Task: estimate the r2SCAN meta-GGA result for Ga3CoY3Si2 (No. 189).
Answer: single-crystal elastic constant C11 157 GPa, single-crystal elastic constant C12 48.2 GPa, single-crystal elastic constant C13 57.6 GPa, single-crystal elastic constant C33 191 GPa and single-crystal elastic constant C44 95.3 GPa

Q: What does r2SCAN meta-GGA give for PdCaSr2 (No. 62)?
A: The single-crystal elastic constant C11 is 47.4 GPa, the single-crystal elastic constant C12 is 16.1 GPa, the single-crystal elastic constant C13 is 17.2 GPa, the single-crystal elastic constant C22 is 32.8 GPa, the single-crystal elastic constant C23 is 11.6 GPa and the single-crystal elastic constant C33 is 40.5 GPa.

Q: What does r2SCAN meta-GGA give for NiCo4 (No. 87)?
A: The single-crystal elastic constant C16 is -63.2 GPa.

Q: What does r2SCAN+U give for CoFe(PO4)2 (P21/m)?
A: The single-crystal elastic constant C44 is 56.9 GPa, the single-crystal elastic constant C55 is 51.5 GPa, the single-crystal elastic constant C66 is 45.3 GPa, the single-crystal elastic constant C15 is -4.8 GPa, the single-crystal elastic constant C25 is -1.3 GPa and the single-crystal elastic constant C35 is -5.6 GPa.

Q: What does r2SCAN+U give for MnCaP4O12 (No. 15)?
A: The single-crystal elastic constant C11 is 74.6 GPa, the single-crystal elastic constant C12 is 30.2 GPa, the single-crystal elastic constant C13 is 28.7 GPa, the single-crystal elastic constant C22 is 110 GPa, the single-crystal elastic constant C23 is 51.3 GPa and the single-crystal elastic constant C33 is 64.0 GPa.

Task: estimate the r2SCAN meta-GGA result for magnesium pyrovanadate (Mg2V2O7) (No. 12).
Answer: single-crystal elastic constant C11 145 GPa, single-crystal elastic constant C12 83.7 GPa, single-crystal elastic constant C13 95.7 GPa, single-crystal elastic constant C22 156 GPa, single-crystal elastic constant C23 96.2 GPa and single-crystal elastic constant C33 200 GPa

Q: What does r2SCAN meta-GGA give for In3RuMgLa (No. 51)?
A: The single-crystal elastic constant C11 is 90.1 GPa, the single-crystal elastic constant C12 is 55.5 GPa, the single-crystal elastic constant C13 is 56.0 GPa, the single-crystal elastic constant C22 is 103 GPa, the single-crystal elastic constant C23 is 57.1 GPa and the single-crystal elastic constant C33 is 106 GPa.

Q: What does r2SCAN+rVV10 give for Ba6Se5S (C2/m)?
A: The single-crystal elastic constant C46 is 11.8 GPa.